Within r2SCAN, tetragonal Ti<sub>5</sub>Ga<sub>2</sub>Ge [I4/mcm, tetragonal] is found to have a magnon bandwidth of 457 meV.